Simulation summary

## SnPd$_{2}$Mg$_{6}$ [Immm]
DFT-r2SCAN results
nearest neighbours (Mg–Pd): 2.59 Å
nearest neighbours (Pd–Sn): 2.78 Å
nearest neighbours (Mg–Sn): 3.00 Å

## LiCs$_{2}$PO$_{4}$ [Cmc2$_{1}$]
DFT-r2SCAN results
nearest neighbours (P–O): 1.55 Å
nearest neighbours (Li–O): 1.93 Å
nearest neighbours (Cs–O): 3.03 Å

## Al$_{2}$NiO$_{4}$ [Cm]
r²SCAN+U results
nearest neighbours (Al–O): 1.77 Å
nearest neighbours (Ni–O): 1.92 Å

## Al$_{2}$Rh$_{3}$Hf [P4/mmm]
DFT-r2SCAN results
nearest neighbours (Rh–Al): 2.58 Å
nearest neighbours (Hf–Rh): 2.83 Å

## Ti3Mo2Pt [P4/mmm]
DFT-r2SCAN results
nearest neighbours (Ti–Mo): 2.70 Å
nearest neighbours (Ti–Pt): 2.75 Å

## AlAu$_{3}$Sr$_{4}$ [Pmm2]
DFT-r2SCAN results
nearest neighbours (Au–Al): 2.65 Å
nearest neighbours (Au–Au): 2.92 Å
nearest neighbours (Sr–Au): 3.22 Å

## Fe$_{5}$P$_{6}$TeO$_{24}$ [P1]
r²SCAN+U results
nearest neighbours (P–O): 1.50 Å
nearest neighbours (Fe–O): 1.93 Å
nearest neighbours (Te–O): 2.05 Å

## Ga$_{2}$ZnMgSc$_{2}$ [P$\bar{6}$m2]
DFT-r2SCAN results
nearest neighbours (Mg–Ga): 2.55 Å
nearest neighbours (Zn–Ga): 2.55 Å
nearest neighbours (Sc–Zn): 3.01 Å

## Cd$_{3}$TeSe$_{2}$ [Fdd2]
r²SCAN+rVV10 results
nearest neighbours (Cd–Se): 2.64 Å
nearest neighbours (Cd–Te): 2.80 Å

## CoS [C2/m]
r²SCAN+rVV10 results
nearest neighbours (Co–S): 2.18 Å

## CaCu3Ti4O12 [Im-3]
DFT-r2SCAN results
nearest neighbours (Cu–O): 1.96 Å
nearest neighbours (Ti–O): 1.96 Å
nearest neighbours (Ca–O): 2.60 Å

## BiNaSi$_{2}$O$_{6}$ [C2/c]
DFT-r2SCAN results
nearest neighbours (Si–O): 1.60 Å
nearest neighbours (Bi–O): 2.15 Å
nearest neighbours (Na–O): 2.28 Å

## FeSrSi$_{4}$O$_{10}$ [P4/ncc]
r²SCAN+U results
nearest neighbours (Si–O): 1.59 Å
nearest neighbours (Fe–O): 2.00 Å
nearest neighbours (Sr–O): 2.52 Å

## K3Na3MnI8 [R-3m]
r²SCAN+U+rVV10 results
nearest neighbours (Mn–I): 2.98 Å
nearest neighbours (Na–I): 3.20 Å
nearest neighbours (K–I): 3.44 Å

## CuAg5 [C2/m]
DFT-r2SCAN results
nearest neighbours (Cu–Ag): 2.76 Å
nearest neighbours (Ag–Ag): 2.79 Å

## Ba2LaPuO6 [P21/c]
DFT-r2SCAN results
nearest neighbours (Pu–O): 2.14 Å
nearest neighbours (La–O): 2.39 Å
nearest neighbours (Ba–O): 2.68 Å

## Ga$_{2}$Co$_{4}$Ca$_{3}$ [C2/m]
DFT-r2SCAN results
nearest neighbours (Co–Co): 2.36 Å
nearest neighbours (Co–Ga): 2.42 Å
nearest neighbours (Ca–Co): 2.77 Å

## V$_{6}$O$_{11}$ [P$\bar{1}$]
DFT-r2SCAN results
nearest neighbours (V–O): 1.72 Å

## PuAc$_{2}$H$_{8}$ [Immm]
DFT-r2SCAN results
nearest neighbours (Pu–H): 2.32 Å
nearest neighbours (Ac–H): 2.48 Å
nearest neighbours (H–H): 2.50 Å

## GaMgLaCa [F$\bar{4}$3m]
DFT-r2SCAN results
nearest neighbours (Ca–Ga): 3.31 Å
nearest neighbours (Ca–Mg): 3.31 Å
nearest neighbours (La–Mg): 3.31 Å

## Mg2CrTi3S8 [R-3m]
DFT-r2SCAN results
nearest neighbours (Mg–S): 2.42 Å
nearest neighbours (Cr–S): 2.46 Å
nearest neighbours (Ti–S): 2.49 Å

## NaK$_{2}$OCl [Amm2]
r²SCAN+rVV10 results
nearest neighbours (Na–O): 2.18 Å
nearest neighbours (K–O): 2.60 Å
nearest neighbours (K–Cl): 3.39 Å

## AgNa$_{2}$KCl$_{4}$ [Cmcm]
r²SCAN+rVV10 results
nearest neighbours (Ag–Cl): 2.53 Å
nearest neighbours (Na–Cl): 2.74 Å
nearest neighbours (K–Cl): 3.07 Å

## Sc$_{2}$O$_{3}$ [R$\bar{3}$]
DFT-r2SCAN results
nearest neighbours (Sc–O): 2.04 Å

## Mg4Cu5Zn [P4/mmm]
DFT-r2SCAN results
nearest neighbours (Cu–Zn): 2.54 Å
nearest neighbours (Mg–Cu): 2.69 Å

## ZnRb$_{2}$SiTe$_{4}$ [I$\bar{4}$2m]
r²SCAN+rVV10 results
nearest neighbours (Si–Te): 2.54 Å
nearest neighbours (Zn–Te): 2.69 Å
nearest neighbours (Rb–Rb): 3.48 Å

## Sc3Mg3Co [Fd-3m]
DFT-r2SCAN results
nearest neighbours (Sc–Co): 2.54 Å
nearest neighbours (Mg–Mg): 2.92 Å

## SiTe$_{2}$ [Ibam]
r²SCAN+rVV10 results
nearest neighbours (Si–Te): 2.52 Å

## SnPb$_{2}$Sr$_{3}$Se$_{6}$ [C2/m]
r²SCAN+rVV10 results
nearest neighbours (Sn–Se): 3.06 Å
nearest neighbours (Pb–Se): 3.08 Å
nearest neighbours (Sr–Se): 3.09 Å

## AcCaAsTe [R3m]
r²SCAN+rVV10 results
nearest neighbours (Ca–As): 3.08 Å
nearest neighbours (Ac–As): 3.10 Å
nearest neighbours (Ca–Te): 3.23 Å

## CoZnI$_{4}$ [I4$_{1}$/a]
r²SCAN+U+rVV10 results
nearest neighbours (Co–I): 2.62 Å
nearest neighbours (Zn–I): 2.62 Å

## MnBr2·2H2O [C2/m]
r²SCAN+U+rVV10 results
nearest neighbours (O–H): 0.97 Å
nearest neighbours (Mn–O): 2.12 Å
nearest neighbours (H–Br): 2.37 Å